Task: estimate the HSE06@PBE result for neutral Va(O) in hexagonal WO₂ (P6₃/mmc, hexagonal) (24-atom cell).
Answer: calculated largest spacing between adjacent energy levels near the Fermi level 0.967 eV and calculated E_gap (HOMO-LUMO) 0.967 eV

Q: What does HSE06 give for P(Se) (site 4 of 4) in trigonal ordered In₀.₂₅Ga₀.₇₅Se (P3m1, trigonal) (1 in 16)?
A: The calculated largest spacing between adjacent energy levels near the Fermi level is 0.980 eV and the calculated E_gap (HOMO-LUMO) is 0.000 eV.